Calculated properties

When pyrite-type NiSe2 is calculated with r2SCAN meta-GGA, the vibrational entropy S_vib at T = 50 K is 7.5 J/(mol K), the vibrational entropy S_vib at T = 100 K is 31.5 J/(mol K), the vibrational entropy S_vib at T = 200 K is 72.0 J/(mol K), the vibrational entropy S_vib at T = 298 K is 99.6 J/(mol K), the vibrational entropy S_vib at T = 600 K is 150.3 J/(mol K) and the vibrational entropy S_vib at T = 1000 K is 188.4 J/(mol K). Experimentally, NiSe2 (Pa-3) has a standard entropy of 24.74 cal/(mol K) (298 K).

We ran r2SCAN meta-GGA on Mg2BN2Cl in Pbca and found that its vibrational entropy S_vib at T = 50 K is 7.2 J/(mol K), its vibrational entropy S_vib at T = 100 K is 28.8 J/(mol K), its vibrational entropy S_vib at T = 200 K is 75.0 J/(mol K), its vibrational entropy S_vib at T = 298 K is 114.0 J/(mol K), its vibrational entropy S_vib at T = 600 K is 198.0 J/(mol K) and its vibrational entropy S_vib at T = 1000 K is 268.2 J/(mol K).